First-principles data

crystal & symmetry & method & result \\
\hline
GaGdO3 & R-3c & r²SCAN & convex hull distance ΔE_hull 63 meV/atom; cohesive energy (E_coh) 5.98 eV per atom; ρ_calc 8.19 g/cm^3 \\
O5Pu2Se2Ti2 & I4/mmm & r²SCAN & Js 0.66 T; spin polarization at EF 94 % \\